Li5GaSe4 (P-42m)
functional: HSEsol
unit cell volume (Z = 1): 204.6 Å³

PtSi5C5Sn (P3m1)
functional: PBEsol
unit cell volume: 147.6 Å³
number of formula units Z: 1
volume per atom: 12.30 Å³

KTlWO4 (P-1)
functional: r2SCAN
unit cell volume (14 atoms): 267.8 Å³

AuBiSe4 (P2/m)
functional: PBEsol
unit cell volume: 151.2 Å³
number of atoms in the cell: 6
volume per atom: 25.20 Å³

ordered Sr0.2Ca0.8 (P63/mmc)
functional: r2SCAN+rVV10
unit cell volume (10 atoms): 450.1 Å³
volume per atom: 45.01 Å³

PaCo2Zn (P63/mmc)
functional: r2SCAN
unit cell volume (8 atoms): 124.2 Å³

Ca4CuZn (P4/mmm)
functional: optB88-vdW
unit cell volume: 174.5 Å³
number of atoms in the cell: 6

U2AsN2 (P-3m1)
functional: r2SCAN
unit cell volume: 86.89 Å³
number of atoms in the cell: 5

SnMoO3 (P21/c)
functional: r2SCAN+rVV10
unit cell volume (20 atoms): 279.8 Å³

Li4ScIn3Te8 (C2/m)
functional: HSE06
unit cell volume: 855.5 Å³
number of atoms in the cell: 32

rock-salt CsBr (Fm-3m)
functional: PBE+D4
unit cell volume: 388.9 Å³
number of atoms in the cell: 8
volume per atom: 48.61 Å³

HfTi2In (P4/mmm)
functional: r2SCAN
unit cell volume: 77.60 Å³
number of atoms in the cell: 4